Compound & Symmetry & Method & Result \\
\hline
MnPO4·H2O & C2/c & r2SCAN+U & electron density of states mass 17 m_e; effective density of conduction states at 300 K 1.8e+21 per cm³; distance to the next conduction band of its spin 0.00 eV; hole mass 5.2 m_e; hole density of states mass 7.2 m_e; effective density of valence states at 300 K 4.8e+20 per cm³ \\
Rb2KBiF6 & Fm-3m & r²SCAN & electron density of states mass 11 m_e; effective density of conduction states at 300 K 8.8e+20 per cm³; distance to the next conduction band 0.50 eV; hole mass 3.2 m_e; hole density of states mass 6.8 m_e; effective density of valence states at 300 K 4.4e+20 per cm³ \\
Cs3H2Br & P-3m1 & r2SCAN+rVV10 & electron density of states mass 0.52 m_e; effective density of conduction states at 300 K 9.3e+18 per cm³; distance to the next conduction band 1.30 eV; hole mass 2.1 m_e; hole density of states mass 4.0 m_e; effective density of valence states at 300 K 2e+20 per cm³ \\
BaThSb2 & R-3m & r2SCAN+rVV10 & electron density of states mass 0.72 m_e; effective density of conduction states at 300 K 1.5e+19 per cm³; distance to the next conduction band 1.61 eV; hole mass 0.42 m_e; hole density of states mass 0.70 m_e; effective density of valence states at 300 K 1.5e+19 per cm³ \\
AgCrF4 & Pmna & r2SCAN+U & electron density of states mass 4.5 m_e; effective density of conduction states at 300 K 2.4e+20 per cm³; distance to the next conduction band of its spin 0.13 eV; hole mass 8.0 m_e; hole density of states mass 8.7 m_e; effective density of valence states at 300 K 6.4e+20 per cm³ \\
calcium magnesium dioxide & Pmmn & r²SCAN & electron density of states mass 1.6 m_e; effective density of conduction states at 300 K 5.1e+19 per cm³; distance to the next conduction band 0.00 eV; hole mass 1.6 m_e; hole density of states mass 2.1 m_e; effective density of valence states at 300 K 7.5e+19 per cm³ \\
AuAsOS & P21 & r²SCAN & electron density of states mass 2.4 m_e; effective density of conduction states at 300 K 9.2e+19 per cm³; distance to the next conduction band 0.00 eV; hole mass 3.5 m_e; hole density of states mass 4.6 m_e; effective density of valence states at 300 K 2.5e+20 per cm³ \\
LiTl2MnF6 & I4/mmm & r2SCAN+U & electron density of states mass 6.9 m_e; effective density of conduction states at 300 K 4.5e+20 per cm³; distance to the next conduction band of its spin 2.98 eV; distance to the conduction bottom of the other spin 2.09 eV; hole mass 3.2 m_e; hole density of states mass 2.6 m_e \\
LiGaPaBr6 & P-31c & r2SCAN+rVV10 & electron density of states mass 16 m_e; effective density of conduction states at 300 K 1.6e+21 per cm³; distance to the next conduction band of its spin 0.00 eV; distance to the conduction bottom of the other spin 0.40 eV; hole density of states mass 22 m_e; effective density of valence states at 300 K 2.5e+21 per cm³ \\
Cs3AtO4 & Imm2 & r2SCAN+rVV10 & electron density of states mass 3.4 m_e; effective density of conduction states at 300 K 1.6e+20 per cm³; distance to the next conduction band 0.39 eV; hole mass 1.4 m_e; hole density of states mass 7.6 m_e; effective density of valence states at 300 K 5.3e+20 per cm³ \\
Fr4BeBi2 & R-3m & r2SCAN+rVV10 & electron density of states mass 0.21 m_e; effective density of conduction states at 300 K 2.3e+18 per cm³; distance to the next conduction band 1.42 eV; hole mass 1.2 m_e; hole density of states mass 2.6 m_e; effective density of valence states at 300 K 1e+20 per cm³ \\
Gd3O4Cl & Cmcm & r²SCAN & electron density of states mass 0.68 m_e; effective density of conduction states at 300 K 1.4e+19 per cm³; distance to the next conduction band of its spin 0.28 eV; hole mass 3.3 m_e; hole density of states mass 3.4 m_e; effective density of valence states at 300 K 1.5e+20 per cm³ \\
KAgNi2F6 & P4/mmm & r2SCAN+U & electron density of states mass 0.65 m_e; effective density of conduction states at 300 K 1.3e+19 per cm³; distance to the next conduction band of its spin 1.25 eV; hole mass 5.0 m_e; hole density of states mass 8.2 m_e; effective density of valence states at 300 K 5.9e+20 per cm³ \\
KLi2Sb3S6 & C2/m & r²SCAN & electron density of states mass 0.57 m_e; effective density of conduction states at 300 K 1.1e+19 per cm³; distance to the next conduction band 0.75 eV; hole mass 0.95 m_e; hole density of states mass 2.7 m_e; effective density of valence states at 300 K 1.1e+20 per cm³ \\
PdV2O6 & C2/m & r²SCAN & electron density of states mass 2.7 m_e; effective density of conduction states at 300 K 1.1e+20 per cm³; distance to the next conduction band 1.04 eV; hole mass 4.4 m_e; hole density of states mass 7.8 m_e; effective density of valence states at 300 K 5.4e+20 per cm³ \\
ZnS2O6Cl2 & P-3 & r2SCAN+rVV10 & electron density of states mass 1.2 m_e; effective density of conduction states at 300 K 3.5e+19 per cm³; distance to the next conduction band 0.69 eV; hole mass 4.0 m_e; hole density of states mass 13 m_e; effective density of valence states at 300 K 1.1e+21 per cm³ \\
CuHgSBr & Pbam & r²SCAN & electron density of states mass 0.26 m_e; effective density of conduction states at 300 K 3.2e+18 per cm³; distance to the next conduction band 0.71 eV; hole mass 1.5 m_e; hole density of states mass 4.1 m_e; effective density of valence states at 300 K 2.1e+20 per cm³ \\
ferric selenate & R-3 & r2SCAN+U & electron density of states mass 15 m_e; effective density of conduction states at 300 K 1.5e+21 per cm³; distance to the next conduction band of its spin 0.00 eV; distance to the conduction bottom of the other spin 0.01 eV; hole mass 25 m_e; hole density of states mass 15 m_e \\
CaAg5SbO6 & P-31c & r²SCAN & electron density of states mass 0.42 m_e; effective density of conduction states at 300 K 6.9e+18 per cm³; distance to the next conduction band 1.01 eV; hole mass 1.5 m_e; hole density of states mass 2.2 m_e; effective density of valence states at 300 K 8.1e+19 per cm³ \\
PbHgF6 & R-3 & r²SCAN & electron density of states mass 0.52 m_e; effective density of conduction states at 300 K 9.4e+18 per cm³; distance to the next conduction band 4.32 eV; hole mass 2.3 m_e; hole density of states mass 11 m_e; effective density of valence states at 300 K 9.3e+20 per cm³ \\
Cs4TlI5 & I4 & r2SCAN+rVV10 & electron density of states mass 4.6 m_e; effective density of conduction states at 300 K 2.5e+20 per cm³; distance to the next conduction band 0.55 eV; hole mass 2.7 m_e; hole density of states mass 6.5 m_e; effective density of valence states at 300 K 4.1e+20 per cm³ \\
RbMnBr2Cl & R-3m & r2SCAN+U+rVV10 & electron density of states mass 3.2 m_e; effective density of conduction states at 300 K 1.4e+20 per cm³; distance to the next conduction band of its spin 0.00 eV; hole mass 3.2 m_e; hole density of states mass 7.4 m_e; effective density of valence states at 300 K 5.1e+20 per cm³ \\
MgGa2Se4 & P-42m & r2SCAN+rVV10 & electron density of states mass 0.19 m_e; effective density of conduction states at 300 K 2e+18 per cm³; distance to the next conduction band 0.60 eV; hole mass 1.0 m_e; hole density of states mass 5.1 m_e; effective density of valence states at 300 K 2.9e+20 per cm³ \\
TlCaMnBr5 & C2/c & r2SCAN+U+rVV10 & electron density of states mass 2.5 m_e; effective density of conduction states at 300 K 1e+20 per cm³; distance to the next conduction band of its spin 0.14 eV; hole mass 5.0 m_e; hole density of states mass 6.3 m_e; effective density of valence states at 300 K 4e+20 per cm³ \\